Calculated properties

When MoRu2Ni (P4/mmm) is calculated with r²SCAN, the unit cell volume is 52.89 Å³, the number of atoms in the cell is 4 and the volume per atom is 13.22 Å³.
We ran HISS on LaFe2Si (R-3m) (remark: doubtful) and found that its unit cell volume (hexagonal axes, Z = 3) is 242.7 Å³ and its volume per atom is 20.23 Å³.
We ran GGA-PBEsol on SrH4O2BrCl (Cm) (remark: doubtful) and found that its cell volume (Z = 2) is 320.7 Å³.
When HfZr7Si4 (Amm2) is calculated with r²SCAN, the unit cell volume is 463.1 Å³, the number of formula units Z is 2 and the volume per atom is 19.29 Å³.
We ran PET-OMAD-S (machine-learned potential) on In3Al2N3P2 (Cm) and found that its unit cell volume (20 atoms) is 331.8 Å³ and its volume per atom is 16.59 Å³.
We ran HSE12s on Ir2BC3 (Fmm2) and found that its unit-cell volume (Z = 8) is 420.2 Å³.
When Sr3BaS4 (P4/mmm) is calculated with MACE-MPA-0+D3(BJ) (machine-learned potential), the conventional cell volume is 227.8 Å³, the number of atoms in the cell is 8 and the volume per atom is 28.48 Å³.
When TaAsO4 (P21/c) is calculated with r²SCAN, the unit cell volume is 326.2 Å³ and the number of formula units Z is 4.
When LaCuOS (P4/nmm) is calculated with r²SCAN, the volume of the conventional unit cell (Z = 2) is 134.8 Å³ and the volume per atom is 16.85 Å³.
When MgPb2Sn2S5 (Imm2) is calculated with r2SCAN+rVV10+SOC, the unit cell volume is 475.0 Å³ and the number of formula units Z is 2.
We ran HISS on Na2O (disodium oxide) (P42/mnm) and found that its cell volume V is 96.72 Å³ and its number of atoms in the cell is 6.
When RhAl (P63/mmc) is calculated with GGA-PBEsol, the cell volume is 55.04 Å³, the number of atoms in the cell is 4 and the volume per atom is 13.76 Å³.
We ran r²SCAN on AlTiSiN (P63mc) and found that its volume of the unit cell is 96.01 Å³ and its number of formula units Z is 2.
We ran SevenNet-l3i5 (machine-learned potential) on Pt3Ti2NiAl9 (R3) and found that its cell volume V (hexagonal axes, 45 atoms) is 742.2 Å³.
We ran r2SCAN-L on LaC2 (lanthanum carbide) (Fm-3m) and found that its unit cell volume (12 atoms) is 215.5 Å³.
When W3Ge2Si4 (C2/m) is calculated with GGA-PBEsol, the unit cell volume (18 atoms) is 249.7 Å³ and the volume per atom is 13.87 Å³.
When ZnWO4 (P21/c) is calculated with r²SCAN, the conventional cell volume (12 atoms) is 133.3 Å³.
When Mg3Ni2Ga (Fd-3m) is calculated with r²SCAN, the cell volume V (96 atoms) is 1487 Å³ and the volume per atom is 15.49 Å³.
We ran HSE on CaHfGeO5 (C2/c) and found that its unit cell volume is 428.3 Å³ and its number of formula units Z is 4.
We ran GGA-PBEsol on NbIr2Co (P4/mmm) and found that its unit cell volume is 54.82 Å³ and its number of formula units Z is 1.
We ran MACE-MPA-0 (machine-learned potential) on Co2RuNi (Cmmm) and found that its cell volume V (8 atoms) is 94.90 Å³.
We ran PET-OMAD-S (machine-learned potential) on RbBe2BO3F2 (R32) and found that its cell volume V (hexagonal axes, Z = 3) is 341.3 Å³.
When Pd5Al6 (P-3m1) is calculated with r²SCAN, the cell volume V (11 atoms) is 165.2 Å³.
When Rb2BaCd2Se4 (C2/m) is calculated with r2SCAN+rVV10, the unit cell volume is 592.2 Å³ and the number of formula units Z is 2.
We ran GGA-PBEsol on ZnCd2Al3Bi3Se3 (Cm) and found that its unit cell volume (24 atoms) is 694.4 Å³.
We ran GGA-PBEsol on ZnAs2 (zinc diarsenide) (P-3m1) and found that its conventional cell volume (Z = 1) is 55.19 Å³ and its volume per atom is 18.40 Å³.
We ran GGA-PBEsol on Pb3ZnSe2Te2 (Pmm2) (remark: doubtful: two programs disagree under PBEsol) and found that its cell volume (Z = 1) is 237.3 Å³.
We ran r²SCAN on NbMoIr4Al2 (P4/mmm) and found that its unit cell volume (8 atoms) is 115.0 Å³.
When BaSrTi2O6 (Fm-3m) is calculated with PBEsol+U, the cell volume (40 atoms) is 497.3 Å³.
When Sc2MnFeSi2C (Cm) is calculated with r²SCAN, the unit-cell volume is 197.4 Å³, the number of formula units Z is 2 and the volume per atom is 14.10 Å³.
We ran BEEF-vdW on AgScS2 (P-4m2) and found that its conventional cell volume is 100.2 Å³ and its number of formula units Z is 1.
When SrCaF2 (R-3m) is calculated with PET-MAD-S 1.6 (machine-learned potential), the unit-cell volume (hexagonal axes) is 276.2 Å³ and the number of formula units Z is 3.